{"compound": "Li2PtH6 (lithium hexahydridoplatinate(IV))", "space_group": "No. 225", "system": "uniaxial [110] strain of -1%", "method": "HSE06+BSE", "refractive index at 589 nm with excitons": 2.265}
{"compound": "film of YPt3 (100) (Pm-3m) on BaSnO3 (100) (Pm-3m)", "method": "r2SCAN+rVV10", "remark": "this method failed a lab check: work of separation", "work of separation [J/m²]": 3.21}
{"compound": "RuCo3V2", "space_group": "No. 65", "method": "r2SCAN", "magnetic moment [μB/atom]": 0.00}
{"compound": "α-quartz GeO2", "space_group": "P3121", "system": "Si on Ge's site next to a vacancy of O", "method": "HSE06", "remark": "shallow levels aren't counted", "lowest stable charge [e]": 0}